| crystal | space group | method | result |
|---|---|---|---|
| PtP2O6 | C2/c | r2SCAN | cell volume 1000 Å³; number of formula units Z 8 |
| Mg2AsI | R3m | MACE-MPA-0 (machine-learned potential) | cell volume (hexagonal axes, 12 atoms) 350.4 Å³ |
| MgCo4S6 | R-3 | PBEsol | cell volume (hexagonal axes, 33 atoms) 443.3 Å³ |
| Cs2PdH2 | I4/mmm | PBEsol | cell volume 254.6 Å³; number of formula units Z 2 |
| IrRhAl6 | P-6m2 | PET-OMAD-S (machine-learned potential) | cell volume (8 atoms) 114.1 Å³ |
| ScRh(BO3)2 | R-3 | r2SCAN+rVV10 | cell volume (hexagonal axes, Z = 3) 284.1 Å³; volume per atom 9.470 Å³ |
| AcLaTl2Te4 | P2/m | SevenNet-l3i5 (machine-learned potential) | cell volume 321.3 Å³; number of formula units Z 1; volume per atom 40.16 Å³ |
| SrPbZr3O8 | Cm | vdW-DF3-opt1 | cell volume 400.5 Å³; number of atoms in the cell 26 |
| trigonal Na3InCl6 | - | HSE06 | cell volume (20 atoms) 524.6 Å³; volume per atom 26.23 Å³ |
| LiTiOF3 | Cc | r2SCAN | cell volume 545.8 Å³; number of atoms in the cell 48 |
| Ca6AgAuIn4 | I4/mmm | HSEsol | cell volume 634.3 Å³; number of formula units Z 2 |
| cesium triiodide | R-3m | r2SCAN0 | cell volume (hexagonal axes, Z = 3) 577.4 Å³; volume per atom 48.11 Å³ |
| TiOF2 | C2/c | AM05 | cell volume (Z = 4) 204.8 Å³; volume per atom 12.80 Å³ |
| MgHf2Pt4Zn | R-3m | optB88-vdW | cell volume (hexagonal axes) 406.4 Å³; number of formula units Z 3; volume per atom 16.94 Å³ |
| Zn2Sn2As3P | C2 | PET-OMat-S (machine-learned potential) | cell volume 408.2 Å³; number of atoms in the cell 16; volume per atom 25.51 Å³ |
| Ti5HfCN5 | P3m1 | r2SCAN | cell volume 119.6 Å³; number of formula units Z 1 |